Simulation summary

La6As2TeS3 [C2/m]; r2SCAN+rVV10; cell volume: 671.3 Å³; number of formula units Z: 2; volume per atom: 27.97 Å³